Computed values

We ran r²SCAN on Lu5Pd2Bi (I4/mcm) and found that its cell volume V (Z = 4) is 777.6 Å³.
We ran PBE+U on La₃O₈SrV (Cmcm, No. 63) and found that its cell volume V (52 atoms) is 861.6 Å³.
When Ge₃Yb₂Zn₃ (C2/m, No. 12) is calculated with r²SCAN, the cell volume V is 613.4 Å³ and the number of formula units Z is 4.
When As₃LiMg₂Sr₂ (P6₃/mmc, No. 194) is calculated with r2SCAN+rVV10, the cell volume V is 388.5 Å³ and the number of formula units Z is 2.
We ran r²SCAN on Ba₂TiO₄ (barium orthotitanate) (P2₁/c, No. 14) and found that its cell volume V (28 atoms) is 497.8 Å³ and its volume per atom is 17.78 Å³.
We ran r²SCAN on In₂SSnTe₂ (P3m1, No. 156) and found that its cell volume V is 172.2 Å³ and its number of atoms in the cell is 6.
We ran GGA-PBEsol on Cu₄PdPt₄ (I4/mmm, No. 139) and found that its cell volume V (18 atoms) is 243.1 Å³.
We ran GGA-PBEsol on Cd₃Se₄Sn₂Te (Imm2, No. 44) and found that its cell volume V is 649.8 Å³ and its number of formula units Z is 2.
We ran HSE on AgCuScSn (F4̄3m, No. 216) and found that its cell volume V is 289.0 Å³ and its number of formula units Z is 4.
We ran vdW-DF-cx on KCaBiI6 (C2) and found that its cell volume V (Z = 2) is 823.1 Å³.
We ran r2SCAN+rVV10 on Ge₂ScSe₆V (F222, No. 22) and found that its cell volume V is 1914 Å³, its number of formula units Z is 8 and its volume per atom is 23.92 Å³.
When As₂In₅NP₂ (R3m, No. 160) is calculated with r2SCAN50, the cell volume V (hexagonal axes, Z = 3) is 711.4 Å³ and the volume per atom is 23.71 Å³.
We ran GGA-PBEsol on Sc2TaNbO8 (P2) and found that its cell volume V is 138.2 Å³ and its number of atoms in the cell is 12.
When Cs₃I₆Y (P2₁/c, No. 14) is calculated with PBE0, the cell volume V is 1100 Å³ and the number of formula units Z is 2.
We ran PBE+U on K₂NiO₇V₂ (P2, No. 3) and found that its cell volume V (Z = 2) is 420.5 Å³.
We ran r²SCAN on Cu3BSe4 (I-42m) and found that its cell volume V (Z = 2) is 296.6 Å³ and its volume per atom is 18.54 Å³.
When Ga₃K (I4̄m2, No. 119) is calculated with r²SCAN, the cell volume V (Z = 6) is 570.0 Å³ and the volume per atom is 23.75 Å³.
When Cr₅F₁₂ (P1̄, No. 2) is calculated with r2SCAN+U, the cell volume V is 253.5 Å³, the number of atoms in the cell is 17 and the volume per atom is 14.91 Å³.
When CuAu-ordered InGaP2 (P-4m2) is calculated with GFN1-xTB (tight binding), the cell volume V is 96.31 Å³ and the number of atoms in the cell is 4.
When C13H11N (P21) is calculated with r2SCAN+rVV10, the cell volume V is 433.0 Å³ and the number of formula units Z is 2.
We ran r²SCAN on PtTa₈ (I4/mmm, No. 139) and found that its cell volume V is 316.9 Å³, its number of formula units Z is 2 and its volume per atom is 17.61 Å³.
When Ge₂LiNa₂₃O₃₆Si₉ (P1, No. 1) is calculated with HSE, the cell volume V is 950.7 Å³, the number of atoms in the cell is 71 and the volume per atom is 13.39 Å³.
We ran GGA-PBEsol on SrSO4 (Ia-3d) and found that its cell volume V (Z = 24) is 2026 Å³.
We ran GGA-PBEsol on YCrO4 (I41/amd) and found that its cell volume V is 311.3 Å³, its number of formula units Z is 4 and its volume per atom is 12.97 Å³.